According to r2SCAN, BaSI in Immm has a unit cell volume of 478.7 Å³ and a number of formula units Z of 4.